{"compound": "NiIrSi", "space_group": "Pnma, #62", "system": "(210) surface", "method": "RPBE", "adsorption energy of CO calculated with the RPBE functional [eV]": -1.85}